orthorhombic Cs2Fe4Sb3P (space group Amm2) was studied in DFT-PBEsol (remark: another spin order may be lower), where its total magnetic moment equals 3.25 μB/formula unit. orthorhombic TlH3S2 (space group Pmma) was studied in r²SCAN+rVV10, where its total magnetic moment equals 0.00 μB/formula unit. monoclinic Ba2SrY2Cu2PtO10 (space group C2/m) was studied in r²SCAN+U, where its total magnetic moment equals 0.00 μB/formula unit. Within DFT-r2SCAN, orthorhombic BaTeO4 (space group Pbcn) is found to have a total magnetic moment of 0.00 μB/formula unit. Within r²SCAN+rVV10, brannerite-type MgV2O6 is found to have a total magnetic moment of 0.00 μB/formula unit. orthorhombic MnFeSiO4 (space group P2_12_12_1) was studied in DFT-r2SCAN, where its total magnetic moment equals 0.00 μB/formula unit. Within DFT-HSE06, orthorhombic Ca2Ta2O7 (space group Imma) is found to have a total magnetic moment of 0.00 μB/formula unit. tetragonal GdMoO4 (space group I4_1/amd) was studied in DFT-PBEsol (remark: other calculations of this phase find no net moment), where its total magnetic moment equals 6.07 μB/formula unit. Within DFT-r2SCAN, monoclinic RbMn2Se4 (space group P2/m) (remark: the magnetic order is undecided) is found to have a total magnetic moment of 7.0 μB/formula unit. orthorhombic Ba2BiNbO6 (space group Cmc2_1) was studied in LAK, where its total magnetic moment equals 0.00 μB/formula unit. monoclinic ZnTi5N6 (space group C2/m) was studied in DFT-PBEsol, where its total magnetic moment equals 0.00 μB/formula unit. full-Heusler MnCo2Al was studied in HISS, where its total magnetic moment equals 7.56 μB/formula unit. Within r²SCAN+U, tetragonal Sr2TiVO6 (space group P4/mbm) is found to have a total magnetic moment of 0.00 μB/formula unit. Within r²SCAN+SOC, FeO (space group P63/mmc) (remark: other calculations of this phase find no net moment) is found to have a total magnetic moment of 4.01 μB/formula unit. tetragonal RhCo2Pt2Al5 (space group P4/mmm) was studied in HISS (remark: another spin order may be lower), where its total magnetic moment equals 2.71 μB/formula unit. Tc2CuIn8 (space group P4/mmm) was studied in DFT-r2SCAN, where its total magnetic moment equals 0.83 μB/formula unit. Within DFT-HSE06, Nb6Fe7 mu phase (remark: other calculations of this phase find no net moment) is found to have a total magnetic moment of 17.64 μB/formula unit. Within DFT-r2SCAN, orthorhombic ScSBr (space group Cmcm) is found to have a total magnetic moment of 0.00 μB/formula unit. monoclinic Rb3CuC4 (space group C2/m) was studied in DFT-HSE06, where its total magnetic moment equals 0.00 μB/formula unit. Within PBE+U, hexagonal Eu2Co3Ni9As7 (space group P-6) is found to have a total magnetic moment of 0.08 μB/formula unit. Within DFT-r2SCAN, rhombohedral CrBr3 (space group R-3) is found to have a total magnetic moment of 3.0 μB/formula unit. rhombohedral K3NaCrCl6 (space group R-3m) was studied in DFT (LDA) (remark: another spin order may be lower), where its total magnetic moment equals 4.00 μB/formula unit. cubic Na3Li3Sb2F12 (space group Ia-3d) was studied in rev-vdW-DF2, where its total magnetic moment equals 0.00 μB/formula unit. Within WC, monoclinic TaCo2 (space group C2/m) is found to have a total magnetic moment of 0.18 μB/formula unit.